Simulation summary

Within r2SCAN+rVV10, rhombohedral Bi2Sn3 (space group R-3m) is found to have a conventional cell volume (hexagonal axes) of 3725 Å³ and a number of formula units Z of 24.
Within r2SCAN meta-GGA, ZrCuSiAs-type LaZnAsO (space group P4/nmm) is found to have a conventional cell volume (8 atoms) of 152.3 Å³.
tetragonal Se2W5 (space group I4/mmm) was studied in optB88-vdW, where its unit cell volume (Z = 2) equals 252.4 Å³.
Within MACE-MPA-0 (machine-learned potential), tetragonal Cl6LiPb2Rb (space group P4/mmm) is found to have a unit cell volume of 366.3 Å³ and a number of atoms in the cell of 10.
Rh3InGaS2 (space group R-3m) was studied in PET-OMat-S (machine-learned potential), where its volume of the conventional unit cell (hexagonal axes, Z = 3) equals 361.9 Å³ and its volume per atom equals 17.24 Å³.
monoclinic CaCo3Cu3La3Li2 (space group C2) was studied in PET-OMat-S (machine-learned potential), where its unit cell volume equals 489.8 Å³ and its number of atoms in the cell equals 24.
Within r2SCAN meta-GGA, orthorhombic AgAlCsF6 (space group Pnma) is found to have a cell volume of 549.7 Å³, a number of formula units Z of 4 and a volume per atom of 15.27 Å³.
Within DFT (PBEsol), tetragonal barium copper sulfur fluoride (space group P4/nmm) is found to have a cell volume of 145.8 Å³ and a number of atoms in the cell of 8.
Within PBE+D3(BJ), Ca4Bi2O (space group I4/mmm) is found to have a cell volume V of 367.9 Å³ and a number of formula units Z of 2.
Within OFR2, trigonal Hf9N4S8 (space group P-3m1) is found to have a conventional cell volume (Z = 1) of 345.4 Å³.
hexagonal B2NP (space group P-6m2) was studied in DFT-LDA, where its unit-cell volume (4 atoms) equals 46.19 Å³.
Within r2SCAN+U+rVV10, CsKFe2Si2O8 (space group P21) is found to have a conventional cell volume (28 atoms) of 431.8 Å³.